SnS2(0001) on a GeSb2Te4(0001) substrate | r2SCAN+rVV10 with HSE06 band edges | valence band discontinuity ΔE_v (positive if higher in SnS2) -2.17 eV | conduction band discontinuity ΔE_c (positive if higher in SnS2) -0.118 eV
NaF(100) on a La2SiO5(100) substrate, fit 2 | r2SCAN+rVV10 with HSE06 band edges | valence band discontinuity ΔE_v (positive if higher in NaF) -2.35 eV | conduction band discontinuity ΔE_c (positive if higher in NaF) 0.241 eV
hexagonal BN(0001) on a LaSF(001) substrate | r2SCAN+rVV10 with HSE06 band edges | valence band discontinuity ΔE_v (positive if higher in BN) 0.04 eV | conduction band discontinuity ΔE_c (positive if higher in BN) 3.20 eV
P-3m1 SrZn2P2(0001) on Pnma MoO3(100) | r2SCAN+rVV10 with HSE06 band edges | valence band discontinuity ΔE_v (positive if higher in SrZn2P2) 2.84 eV | conduction band discontinuity ΔE_c (positive if higher in SrZn2P2) 1.08 eV